DFT results

YFe2O4 (space group C2/m); r2SCAN+U; computed bandgap: 1.03 eV
rubidium niobate (RbNbO₃) (space group P4mm, tetragonal); r2SCAN+rVV10; E_f: -2.76 eV/atom
Ba(N₃)Cl (space group P2₁/m, monoclinic); r2SCAN meta-GGA; D_calc: 3.67 g/cm³; energy relative to competing phases: 17 meV per atom; energy of cohesion: 4.62 eV/atom
cesium hexafluorozirconate (Cs₂ZrF₆) (space group P3̄m1, trigonal); r2SCAN meta-GGA; computed bandgap: 7.71 eV
SrMg₂Hf₃N₆ (space group C2/m, monoclinic); r2SCAN meta-GGA; D_calc: 8.39 g/cm³; energy relative to competing phases: 109 meV per atom; energy of cohesion: 5.97 eV/atom
NaAuTe (space group Pmma); HSE06 hybrid DFT; computed direct band gap: 0.09 eV
Pt₂Ga₃ (space group P3̄m1, trigonal), +0.75% biaxial strain in the (0001) plane; DFT (PBEsol); phonon contribution to the basal-plane electrical resistivity at 300 K: 13.84 micro-ohm cm; ρph(300 K) along c: 25.15 micro-ohm cm; electron-phonon coupling strength λ: 0.384; 300 K electron mean free path: 11.04 nm
Mg2SnS4 (space group Pnma); HSEsol; computed bandgap: 3.28 eV; vs expt.: band gap 2.05 eV (orthorhombic, approximate)